DFT results

Crystal	Symmetry	Case	Theory	Result
NiSiF6	R-3, no. 148	-	r²SCAN+U	electron density of states mass 11 m_e; effective density of conduction states at 300 K 8.6e+20 per cm³; distance to the next conduction band of its spin 0.05 eV; distance to the conduction bottom of the other spin 1.77 eV; hole mass 6.2 m_e; hole density of states mass 7.7 m_e
AuGaTe4 (gold gallium telluride)	C2/m, no. 12	-	r²SCAN+rVV10	mean Bader basin volume (Au) 23.0 Å³; mean Bader basin volume (Ga) 15.6 Å³; mean Bader basin volume (Te) 30.4 Å³
C14H12CdN8S2(011)	P-1, no. 2	terminated by S (out of CS) over C (out of CH), N (out of HN), Cd, HN, CH, H, CS and H, from the bulk band edges	r²SCAN+rVV10	surface ionization energy 6.61 eV
TlInF6	R-3	-	HSE06+BSE	binding energy of the lowest direct exciton 1.107 eV; refractive index at 589 nm with excitons 1.674